Calculated properties

Task: estimate the r²SCAN + spin-orbit coupling result for positive charge carriers (holes) in SbOF$_{3}$ (P$\bar{1}$) (remark: The holes are so heavy that they may hop rather than move in bands, which the calculation assumes).
Answer: maximum PF/τ at room temperature 5.1 ×10¹⁰ W/(m K² s), maximum PF/τ at 600 K 5.5 ×10¹⁰ W/(m K² s) and maximum PF/τ at 900 K 5.1 ×10¹⁰ W/(m K² s)

Q: What does r²SCAN+U+rVV10 give for BiCrBr$_{6}$ (C2)?
A: The m$_{h}$* (∥ layers) is 3.0 m_e, the effective hole mass for density of states calculations is 3.2 m_e, the effective density of states in the valence band at room temperature is 1.5e+20 cm⁻³, the energy offset ΔE to the next same-spin valence band is 0.40 eV and the magnitude of the VBM offset between spin channels is 0.18 eV.

Q: What does r2SCAN give for CsNa$_{2}$VO$_{4}$ (I$\bar{4}$2m)?
A: The m$_{h}$* (ab plane) is 2.1 m_e and the hole eff. mass (c direction) is 4.0 m_e.

Task: estimate the r2SCAN result for Sc$_{6}$IrPd$_{5}$ (Cmmm) (remark: metallic, and in good metals electrons carry most of the heat).
Answer: bulk modulus divided by modulus of rigidity 3.08, speed of longitudinal sound waves 4.87 km/s, v$_{t}$ 2.32 km/s, average sound velocity 2.61 km/s, θ$_{D}$ 298 K and minimal lattice thermal conductivity (k$_{min}$) 0.78 W/m-K

Q: What does r2SCAN give for Ag$_{2}$CuPSe$_{4}$ (I$\bar{4}$) (remark: has imaginary modes; without LO-TO splitting)?
A: The highest phonon wavenumber at q = 0 (without LO–TO splitting) is 366 cm⁻¹.

Task: estimate the r²SCAN+rVV10 result for Pnma IrGe(001) on I4$_{1}$/a CaMoO$_{4}$(001).
Answer: shortest interatomic distance across the interface 1.94 Å and interfacial dipole 0.46 eV

Task: estimate the r²SCAN+U result for Cs$_{2}$HgPu$_{3}$O$_{12}$ (P$\bar{1}$).
Answer: magnetization M 0.22 Bohr magnetons per atom

Q: What does r²SCAN + spin-orbit coupling give for negative charge carriers (e⁻) in MoO$_{3}$ (R3c)?
A: The thermopower at room temperature for a doping level of 1e+18 cm⁻³ is -660 uV/K, the thermopower at room temperature for a doping level of 1e+19 cm⁻³ is -462 uV/K, the thermopower at room temperature for a doping level of 1e+20 cm⁻³ is -266 uV/K and the thermopower at room temperature for a doping level of 1e+21 cm⁻³ is -105 uV/K.

Task: estimate the r²SCAN+U+rVV10 result for Bi3Mn4O12(NO3) (P312).
Answer: ΔE$_{f}$ -1.53 eV/atom

Q: What does r2SCAN give for MnAl$_{2}$ (001) (Cmcm) (top layer MnAl$_{2}$, then MnAl$_{2}$)?
A: The WF is 4.46 eV.

Q: What does r²SCAN+rVV10 give for Mg(H2SO4)2(HSO4)2 (P21/c)?
A: The elastic stiffness C46 is -7.0 GPa.

Q: What does r2SCAN give for TiFeRuGe (F$\bar{4}$3m)?
A: The elastic stiffness C11 is 414 GPa, the elastic stiffness C12 is 149 GPa and the elastic stiffness C44 is 127 GPa.

Task: estimate the r2SCAN result for N in an interstitial position in Ca$_{47}$Sc$_{2}$Al$_{17}$ (P1).
Answer: binding energy of a single interstitial N atom 3.82 eV, relaxation volume Ω$_{rel}$ of an interstitial nitrogen atom -4.6 Å3 and N-induced change in net cell magnetic moment (one atom added) 4.85 Bohr magnetons

Task: estimate the r2SCAN result for Pd$_{8}$P$_{2}$Te (C2/m).
Answer: ⟨V$_{Bader}$⟩(Pd) 15.6 Å3, ⟨V$_{Bader}$⟩(P) 12.3 Å3 and ⟨V$_{Bader}$⟩(Te) 20.8 Å3

Task: estimate the mBEEF result for V$_{2}$Au (C2/m).
Answer: average DOS within approximately ±0.2 eV of the Fermi level 0.994 states/eV per atom

Q: What does MACE-MPA-0 (machine-learned potential) give for CaZrAsPO$_{8}$ (Cm)?
A: The shear modulus (VRH average) is 37.27 GPa, the Young's modulus E in the Hill approximation is 92.32 GPa, the highest phonon frequency at q = 0 for the cell used in the calculation is 1101 cm⁻¹, the ΔE$_{mix}$ vs. C2/m CaZrP$_{2}$O$_{8}$ and C2/m CaZrAs$_{2}$O$_{8}$ is 3.909 meV per atom, the Hill-averaged Poisson ratio is 0.238 and the aggregate compressional wave velocity V$_{P}$ is 5.560 km/s.

Q: What does RPBE against the same mixture relaxed again give for Li$_{2}$BaW$_{2}$O$_{8}$ (C2/c) (compare: mixture)?
A: The E$_{RPBE}$(compound) − E$_{RPBE}$(competing-phase mixture) is 16 meV per atom.

Task: estimate the r2SCAN result for BaHf$_{2}$F$_{11}$ (Ibam).
Answer: abs(C$_{Q}$) for Hf 1917 MHz and highest pure quadrupole resonance frequency of hafnium 401 MHz

Task: estimate the HSE06 result for Y$_{2}$Co$_{2}$RhGe (C2/m).
Answer: ΔE$_{f}$ -0.39 eV/atom

Task: estimate the r²SCAN+rVV10 result for Cs$_{6}$Au$_{3}$I$_{2}$Br (C2/m).
Answer: nearest-neighbour bond length d(Cs–Au) 3.57 Å, nearest-neighbour bond length d(Cs–Br) 3.64 Å and nearest-neighbour bond length d(Cs–I) 3.78 Å

Q: What does AM05+SOC give for CaPtZnAl$_{2}$ (I4mm) (remark: doubtful: it includes the strain energy of another functional's geometry)?
A: The ΔE$_{f}$ is -0.58 eV/atom.

Task: estimate the PBEsol result for neutral F in an interstitial position in Ce$_{3}$CoAlS$_{7}$ (P6$_{3}$) (24-atom cell).
Answer: largest host-atom relaxation distance 0.315 Å

Task: estimate the r2SCAN result for NiRh3B3 (R-3).
Answer: interband ε$_{2}$ at 0.5 eV 97, interband ε$_{2}$ at 0.75 eV 61, interband ε$_{2}$ at 1 eV 34, interband ε$_{2}$ at 1.25 eV 26, interband ε$_{2}$ at 1.5 eV 20 and interband ε$_{2}$ at 2 eV 16

Task: estimate the r²SCAN with HSE06 band edges result for Ru at a substitutional site in Ge (remark: further charges may be stable).
Answer: emission linewidth at room temperature for hole capture by the -1 charge state 0.23 eV